DFT results

crystal, space group, functional, result
monoclinic InSbS4, P2/m, r2SCAN+rVV10, C46 -1.0 GPa
triclinic C14H10N2NiO4S4, P-1, r2SCAN+rVV10, C44 17.7 GPa; C55 34.3 GPa; C66 14.8 GPa; C14 -13.7 GPa; C15 -21.7 GPa; C16 1.4 GPa
orthorhombic Pd3Ge, Pnma, r²SCAN, C11 154 GPa; C12 133 GPa; C13 130 GPa; C22 223 GPa; C23 154 GPa; C33 207 GPa
Zr4Zn2S, C2/m, r²SCAN, C46 17.8 GPa